{"formula": "WC-type MoC", "xc": "r2SCAN", "specific heat capacity at 300 K [J/g·K]": 0.327, "molar electronic heat capacity Ce [J/(mol K)]": 0.2}
{"formula": "YNi3Si3", "sg": "I4/mmm", "xc": "ab initio molecular dynamics (r²SCAN, at a learned potential's melting point)", "melting enthalpy ΔHm from first-principles molecular dynamics [kJ/mol]": 212.8, "volume expansion on melting ΔV/Vs [%]": 9.1, "volume per atom of the crystalline phase at the predicted melting temperature (DFT-MD) [Å³/atom]": 14.53, "melt density from ab initio molecular dynamics at the calculated melting temperature [g/cm3]": 5.23, "mean atomic D_liq at the calculated Tm (ab initio MD) [10⁻⁵ cm²/s]": 1.9, "N(EF) of the liquid at the calculated Tm (AIMD) [per eV and atom]": 0.50}
{"formula": "CaCdO2", "sg": "R-3m", "xc": "r2SCAN", "absolute entropy at 298.15 K [J/(mol K)]": 93.24}
{"formula": "Ta2NbVN4", "sg": "P-6m2", "case": "(11-20) surface, 7.2 Å film", "xc": "PBEsol+DMFT", "γ [mJ/(mol K²)]": 17.920}
{"formula": "Ag5Zn6Al", "sg": "C2/m", "xc": "r2SCAN", "ΔE_hull [meV atom⁻¹]": 42, "E_coh per atom [eV/atom]": 2.24, "density of states at the Fermi energy [per eV per atom]": 0.25, "γ_band [mJ/(mol K²)]": 7.1, "theoretical density [g/cm3]": 8.54}
{"formula": "PtNi3", "sg": "C2/m", "case": "(0 1 0) surface plane, thickness t = 3.9 Å", "xc": "PBEsol+DMFT", "γ [mJ/(mol K²)]": 112.80}
{"formula": "YSc2Ag2", "sg": "Cmcm", "xc": "r2SCAN", "ΔE_hull [meV atom⁻¹]": 47, "E_coh per atom [eV/atom]": 3.78, "density of states at the Fermi energy [per eV per atom]": 1.02, "γ_band [mJ/(mol K²)]": 12.00, "theoretical density [g/cm3]": 5.82}
{"formula": "Sr3Cu4Zn2", "sg": "C2/m", "xc": "r2SCAN", "ΔE_hull [meV atom⁻¹]": 45, "E_coh per atom [eV/atom]": 2.76, "density of states at the Fermi energy [per eV per atom]": 0.48, "γ_band [mJ/(mol K²)]": 10.26, "theoretical density [g/cm3]": 5.17}
{"formula": "Pr2MoB2O9", "sg": "P-1", "xc": "first-order quasi-harmonic phonons in HSE06 (with r²SCAN's k-mesh correction)", "Reuss bound on the bulk modulus at 300 K calculated with the HSE06 hybrid functional [GPa]": 79.9, "average linear CTE (300–1000 K, HSE06) [10⁻⁶/K]": 9.6, "orientationally averaged CLTE at T = 300 K calculated with HSE06 [10⁻⁶/K]": 8.6, "thermodynamic Grüneisen parameter at 300 K calculated with the HSE06 hybrid functional": 0.98, "isobaric molar heat capacity at 300 K using the HSE06 hybrid functional [J/(mol K)]": 238, "(∂P/∂T)_V at 300 K (HSE06) [MPa/K]": 2.09}
{"formula": "Nb4ZnGaC2", "sg": "P-6m2", "xc": "PBEsol+DMFT", "γ [mJ/(mol K²)]": 7.568}
{"formula": "amorphous Co50Fe21Ti17Nb12", "xc": "r2SCAN", "remark": "a learned potential made the glass; some cells are partly ordered", "S_vib at T = 300 K [k_B per atom]": 3.72, "ZPVE [meV atom⁻¹]": 34.4}
{"formula": "Gd7O12", "sg": "R-3", "xc": "r2SCAN", "ΔE_hull [meV atom⁻¹]": 99, "E_coh per atom [eV/atom]": 6.62, "density of states at the Fermi energy [per eV per atom]": 0.50, "γ_band [mJ/(mol K²)]": 22.2, "theoretical density [g/cm3]": 7.70}
{"formula": "TlPa2Cl8", "sg": "P-1", "xc": "r²SCAN+rVV10", "ΔE_hull [meV atom⁻¹]": 0.0, "E_coh per atom [eV/atom]": 4.51, "density of states at the Fermi energy [per eV per atom]": 0.35, "γ_band [mJ/(mol K²)]": 9.1, "theoretical density [g/cm3]": 5.50, "formation energy per atom including spin-orbit coupling [eV/atom]": -2.065}
{"formula": "K2Ni2NpSe4", "sg": "C2/m", "xc": "r2SCAN", "ΔE_hull [meV atom⁻¹]": 34, "E_coh per atom [eV/atom]": 4.00, "density of states at the Fermi energy [per eV per atom]": 0.32, "γ_band [mJ/(mol K²)]": 6.75, "theoretical density [g/cm3]": 5.53, "formation energy per atom including spin-orbit coupling [eV/atom]": -1.151}
{"formula": "TiNbMo2", "sg": "Fm-3m", "xc": "PET-OMAD-S (machine-learned potential)", "lowest optical phonon frequency at Γ (imaginary shown as negative) [1/cm]": 151.8, "average linear thermal expansion coefficient at 300 K [10⁻⁶/K]": 7.556, "thermodynamic Grüneisen parameter γth at 300 K": 1.656, "constant-pressure heat capacity (Cp) at 300 K [J/(mol K)]": 94.60, "absolute entropy at 298.15 K [J/(mol K)]": 124.60}
{"formula": "PdAgCuO4", "sg": "Imma", "xc": "PBEsol+DMFT", "γ [mJ/(mol K²)]": 18.543}